Formula; Space group; System; Method; Remark; Result
Ti₄GeSi₃ (0 1 1) surface; P2₁/m; -; DFT-r2SCAN; -; surface formation energy 1.88 J m⁻²
K2TiTeO6; Fm-3m; on the lattice of K2HfTeO6; DFT-PBEsol; doubtful: two programs disagree under PBEsol; wavenumber of the lowest-lying optical phonon at the Brillouin zone centre (negative if imaginary) 104.0 cm⁻¹
NaLi₂PaS₄; P2/m; -; DFT-r2SCAN; -; "Pa 6d electron count per atom (filled states) 2.8; Pa 5f electron count per atom (filled states) 1.7; occupied Pa 5f band centre relative to the VBM -1.12 eV; S 3p electron count per atom (filled states) 4.7; occupied S 3p band centre relative to the VBM -1.63 eV"
PbSn₂Te₃ (1 0 0) surface; Immm; 4.5 Å film; DFT-HSE06; -; theoretical energy gap 1.26 eV
Ag₃SbSe₄; I4̄2m; electron carriers; r²SCAN with spin–orbit coupling; The undoped crystal's own electrons and holes change the coefficient by 10 μV/K or more up to 10¹⁸ per cm³ at 300 K, up to 10¹⁹ at 600 K and up to 10²⁰ at 900 K, and the second set's often at heavier doping and lower temperature too. Those values hang on the gap, and on giving electrons and holes the same relaxation time. r2SCAN can close a real gap. HSE06 gives these bands a gap of 0.45 eV; "S at carrier concentration 1e+18 cm⁻³ and T = 300 K -76 μV K⁻¹; S at carrier concentration 1e+19 cm⁻³ and T = 300 K -57 μV K⁻¹; S at carrier concentration 1e+20 cm⁻³ and T = 300 K -63 μV K⁻¹"
Mn3CoSi4; R3; -; DFT-r2SCAN; -; V/N 11.5 Å³ per atom
Ag₂PbGeS₄; Ama2; -; r²SCAN shifted to the HSE06 gap; -; "real part of the refractive index for E ∥ a at 589 nm 3.03; index of refraction along b at a wavelength of 589 nm 2.95; n (E ∥ c, λ = 589 nm) 2.99"
CrUF₆; C2/m; -; r²SCAN+U; -; "Cr atomic magnetic moment μ(Cr) 3.08 μ_B; U atomic magnetic moment μ(U) 1.74 μ_B"
hexagonal La2O3; P-3m1; Hf on La's site next to N on O's site; DFT-HSE06; "Hf_La–N_O(+5) may not be converged; N_O(+4) may not be converged"; pairing energy ((Hf_La-N_O)⁺⁵ formed from Hf_La⁺¹ + N_O⁺⁴, isolated defects minus complex) 0.42 eV
HfCo₇; P4/mmm; -; DFT-r2SCAN; -; "reflectivity at 450 nm 59 %; reflectivity at 550 nm 62 %; reflectivity at 633 nm 62 %; reflectivity at 650 nm 62 %"
LiCu₃MnTe₄; P4̄3m; -; DFT-HSE06; -; theoretical energy gap 0.00 eV
Hf4CoCuP2; Pm; -; DFT-r2SCAN; -; modulus of the Co atomic spin moment with SO coupling 0.61 μ_B